r2SCAN gives a neutral In vacancy in wolframite-type InVO4 (P2/c) (In-rich) a formation energy before geometry optimization of 10.07 eV and a change in total magnetic moment of 1 μ_B. rVV10 gives C4H12Cl2CuN20 (P4nc, #104) a G_VRH of 9.79 GPa, a VRH Young's modulus of 25.70 GPa, an elastic stiffness constant C11 of 35.49 GPa, an elastic stiffness constant C12 of 25.27 GPa, an elastic stiffness constant C13 of 14.11 GPa and an elastic stiffness constant C33 of 31.09 GPa. HSE06 predicts that SiC (P63, #173) has a net magnetization of 0.00 μ_B/atom. r2SCAN+U predicts that strontium chromium fluoride (SrCrF5) (C2/c, #15) has an enthalpy of formation of -3.55 eV/atom. r2SCAN gives the (10-11) surface of MgZn2O3 (P3m1) (remark: may be polar) a γ_surf of 1.57 J/m2. r2SCAN+rVV10 shifted to the HSE06 gap predicts that (C4H8N10)Cl2·2H2O (P-1, #2) has a RI at 589 nm (vibration direction 33° from b) of 1.53, a refractive index at 589 nm for light polarized at 37° to a of 1.82 and a principal refractive index at 589 nm (axis inclined 25° to c) of 2.06. r2SCAN+rVV10 shifted to the HSE06 gap predicts that As5Te7I (Cm, #8) has a theoretical excess of the optical onset over the energy gap of 0.25 eV, a photon energy hν at the 10 per micron onset of direct absorption of 1.11 eV, an α_dir(589 nm) of 54 per μm and a theoretical maximum power conversion efficiency of a 0.5 μm thick solar cell from direct absorption of 16.0 %. CHGNet 0.3.0 (machine-learned potential) gives Co5CuAl4 intermetallic (P4/mmm, #123) (at 5 GPa) an average volume per atom of 11.3 Å^3/atom. r2SCAN+rVV10 gives Rb2KLaCl6 (P21/c) a theoretical band gap Eg of 5.43 eV. PET-MAD-S 1.6 (machine-learned potential) predicts that Mg2ZrO4 (Pbam) has a K0 of 145 GPa. r2SCAN + spin-orbit coupling gives electrons in yttrium zinc titanium oxide (Y2ZnTiO6) (P21/c, #14) a highest power factor normalised by the relaxation time at 300 K of 5.5 ×10¹⁰ W/(m K² s), a highest power factor normalised by the relaxation time at 600 K of 11 ×10¹⁰ W/(m K² s) and a highest power factor normalised by the relaxation time at 900 K of 13 ×10¹⁰ W/(m K² s). In experiments on unstrained SrTiO3 (cubic, Pm-3m), the refractive index is 2.41 (298 K). HSE06+BSE predicts that strontium titanium oxide (SrTiO3) (P21/m, #11) (+3% uniaxial strain along [001], other dimensions held) has a ground-state direct-exciton binding energy of 1.843 eV, a lowest optically allowed excitonic transition energy of 4.250 eV and a n at 589 nm including e–h interaction of 1.940.